Ta4Au [I4/m], -1% biaxial strain in the (110) plane by DFT-PBEsol → frequency of the lowest Γ-point optical mode (negative values denote imaginary frequencies) 101.8 cm^-1
Rb6PuO6 [R-3] by r2SCAN shifted to the HSE06 gap → computed onset–gap separation (E_onset − E_gap) 0.09 eV, direct absorption onset at α = 10 μm⁻¹ 4.11 eV, optical absorption coefficient for vertical transitions at a wavelength of 589 nm 0.00 per μm, η_max of an ideal 0.5 μm thick solar cell (direct transitions only) 3.0 %
Mo2MnFrO8 [C2/m, monoclinic] by r2SCAN+U → hole mass 4° off the bc-plane normal 8.9 m₀, hole mass along the b-axis 26 m₀, mh* (4° from c) 44 m₀
C6H9Cl3N2O5Sn [P-1] by r2SCAN+rVV10 → convex hull distance ΔE_hull 133 meV/atom, cohesive energy Ec 4.52 eV/atom, density 2.14 g/cc, heat of formation with spin-orbit effects included -0.728 eV/atom
Mo2Hf [P6_3/mmc, hexagonal] by DFT-r2SCAN → density of electronic states at εF 0.55 per eV per atom
V5Au [Cmmm] by DFT (LDA) → volume per atom 13 Å^3/atom
Ce3LiNa4Se8 [R-3m, rhombohedral] by r2SCAN+rVV10 → r.m.s. amplitude of thermal vibration of Na along the c-axis at T = 298 K 0.136 Å, root-mean-square displacement of sodium perpendicular to the c axis at 298 K 0.149 Å, r.m.s. amplitude of thermal vibration of Li along the c-axis at T = 298 K 0.214 Å, root-mean-square displacement of lithium perpendicular to the c axis at 298 K 0.228 Å, r.m.s. amplitude of thermal vibration of Ce along the c-axis at T = 298 K 0.107 Å, root-mean-square displacement of cerium perpendicular to the c axis at 298 K 0.092 Å
antiperovskite InLa3O by PBEsol with the coupling to phonons → Sommerfeld constant γ 8.34 mJ/(mol K²)
geversite (PtSb2) by r2SCAN0 → bulk elastic modulus 134 GPa
VBaC [Cm, monoclinic] by DFT-r2SCAN (remark: the magnetic order is undecided) → largest atomic magnetic moment 0.30 μ_B, volume magnetization μ0M 0.01 T, unsigned degree of spin polarisation at EF 7 %
C14H10N6 [P-1, triclinic] by r2SCAN+rVV10 → electron effective mass m* 14.00 m₀
In4B [Cmmm] by DFT-r2SCAN → total magnetic moment per atom 0.0 Bohr magnetons per atom
Zr2NbIn [P4/mmm] by DFT-r2SCAN → a 3.552 Å, unit-cell edge length c 6.762 Å, density 7.594 g/cc, average nearest-neighbor distance 2.998 Å, closest atom–atom distance 2.966 Å
ZnCuF5 [C2/m, monoclinic] by SevenNet-0 (machine-learned potential) → ΔHf -1.7 eV/atom
ZnIrLa [Pnma, orthorhombic] by DFT-r2SCAN → electron occupation of the 3d subshell per zinc atom 10, EF-referenced center of mass of the occupied Zn 3d partial DOS -7.21 eV
S [R-3, rhombohedral] by r2SCAN+rVV10 → mode-averaged longitudinal polar-optical phonon energy 32 meV, static relative permittivity εs entering the polaron model 5.4
In3Ni2Sr [Cmcm, orthorhombic] by DFT-r2SCAN → Drude plasma frequency 3.71 eV, RMS Fermi velocity 4.37 ×10⁵ m/s, ρ·λ 17.1 ×10⁻¹⁶ Ω m², minimum plasma energy ħω_p 3.18 eV, maximum plasma frequency 4.16 eV, resistivity × MFP along the best axis 14.2 ×10⁻¹⁶ Ω m²
Sr2RhIrAl4 [Amm2] by DFT-r2SCAN → density of electronic states at εF 0.45 per eV per atom
AlZn3Pd4La2 [P-4m2, tetragonal] by DFT-r2SCAN → average QTAIM atomic volume of La 22.3 Å³, average QTAIM atomic volume of Pd 23.4 Å³, average QTAIM atomic volume of Zn 15.0 Å³, average QTAIM atomic volume of Al 10.6 Å³
C14H12O8Zn2 [I41/a] by r2SCAN+rVV10 shifted to the HSE06 gap → index of refraction at 589 nm for light polarized perpendicular to the c-axis 1.66, index of refraction along c at a wavelength of 589 nm 1.70
ordered CaTiSn0.5Si0.5O5 [C2, monoclinic], (010)-plane biaxial strain: +1.5% by DFT-r2SCAN → volume per atom 13 Å^3/atom
C2H5ClN4 [P21/c] by r2SCAN+rVV10 → convex hull distance ΔE_hull 282 meV/atom, cohesive energy Ec 4.09 eV/atom, density 1.53 g/cc
InNaCl2F2 [P2/c, monoclinic] by r2SCAN shifted to the HSE06 gap → RI (long-wavelength limit) 1.65, high-frequency dielectric constant 2.74, refractive index at a wavelength of 589 nm 1.68, birefringence in the long-wavelength limit 0.062, birefringence at 589 nm 0.067, νd 41
α-VNaO3 by r2SCAN+U → density 2.92 g/cc, decomposition energy (negative if stable) -44 meV/atom; vs expt.: density 2.91 g/cm³ (α, monoclinic, single crystal, calculated from measured cell, X-ray density)